Q: What does r2SCAN meta-GGA give for Hf3Au4Sn4 (Cm, #8)?
A: The cell volume per atom is 24 Å3/atom.

Q: What does rVV10 give for C6H8Al2O4 (P-1, #2) (under 1.5 GPa)?
A: The unit cell dimension a is 4.960 Å, the cell length b is 4.948 Å, the unit cell dimension c is 7.799 Å, the crystal density is 1.792 g/cm3, the mean nearest-neighbour distance is 1.156 Å and the minimum first-shell distance around Al is 1.753 Å.

Q: What does r2SCAN meta-GGA give for YScS2 (R3m, #160)?
A: The ε″ (interband, 3 eV) is 1.8 and the ε″ (interband, 5 eV) is 5.9.

Task: estimate the HSE06 hybrid DFT result for Li3Be3As2P (Cmcm).
Answer: computed electronic band gap 2.0 eV

Task: estimate the WC result for Sb2InGaS6 (R3, #146).
Answer: hole effective mass mh* harmonically averaged over directions 0.559 m_0

Q: What does r2SCAN+rVV10 give for Mg2CdAs2 (Fdd2, #43)?
A: The net spin moment is 0.0 μB per atom.

Q: What does r2SCAN with HSE06 band edges give for interstitial zirconium in orthorhombic-I ZrO2 (remark: further charges may be stable)?
A: The luminescence band width at room temperature for capture of a hole by the defect with charge +3 is 0.60 eV.

Task: estimate the PET-OMat-S (machine-learned potential) result for PdPt2Sb2 (R-3m, #166) ([1-100] axis strained uniaxially by -2%) (remark: without LO-TO splitting).
Answer: highest phonon wavenumber at q = 0 (without LO–TO splitting) 170 cm⁻¹